calcium indium aluminum oxide Ca2InAlO5 in Cmc2_1
functional: r²SCAN
Al quadrupolar coupling constant CQ (absolute value): 6.52 MHz
highest nuclear quadrupole resonance frequency of aluminum: 1.93 MHz

intermetallic Sc5Ag4Cd in P4/mmm
functional: GGA-PBEsol
B0: 88 GPa

barium tungsten molybdenum oxide Ba2WMoO8 in I-4
functional: r²SCAN
√⟨u²⟩ per Cartesian component for Ba at 298 K: 0.097 angstrom
√⟨u²⟩ per Cartesian component for W at 298 K: 0.091 angstrom
√⟨u²⟩ per Cartesian component for Mo at 298 K: 0.092 angstrom
√⟨u²⟩ per Cartesian component for O at 298 K: 0.122 angstrom

barium bismuth aluminum oxide BaBi2Al4O12 in I4/m, at 300 K
functional: r²SCAN
κL ∥ a (within one 100 nm grain): 3.0 W m⁻¹ K⁻¹
κL along b in a single 100 nm grain: 3.0 W m⁻¹ K⁻¹
intragrain lattice thermal conductivity along c for a grain size of 100 nm: 4.0 W m⁻¹ K⁻¹

PbSi3Ge4 in R3m, -1.5% biaxial strain in the (0001) plane
functional: PET-MAD-S 1.6 (machine-learned potential)
frequency of the lowest Γ-point optical mode (negative values denote imaginary frequencies): 34.64 cm^-1

dittmarite-type KH2CoPO5, point defect P_Co^×, 40-atom cell
functional: v2-sregTM
cell spin magnetic moment: 8.011 μB
largest atomic spin magnetic moment: 2.488 μB

F1 O3 P1 Sr1 in P2_1/c
functional: r²SCAN
rms displacement of O along the a axis at 298 K: 0.108 angstrom
rms vibrational amplitude of O in the b direction at 298 K: 0.106 angstrom
rms displacement of O along c at 298 K: 0.110 angstrom
rms displacement of F along the a axis at 298 K: 0.122 angstrom
rms vibrational amplitude of F in the b direction at 298 K: 0.131 angstrom
rms displacement of F along c at 298 K: 0.122 angstrom

R-3c AlF3(01-12)/Fm-3m Ni(100) stack
functional: r2SCAN+rVV10
remark: this method missed its lab check
film-normal component of the film material's bulk static dielectric tensor: 4.84
bulk electronic dielectric constant of the film material normal to the interface: 1.98